Simulation summary

Task: estimate the DFT-r2SCAN result for Ta2NbFe3 [P4/mmm] (remark: metallic, and in good metals electrons carry most of the heat).
Answer: bulk over shear modulus 2.63, longitudinal sound speed 5.00 km/s, transverse sound speed 2.51 km/s, mean sound speed 2.82 km/s, Debye temperature 345 K and minimum lattice thermal conductivity 0.94 W/(m K)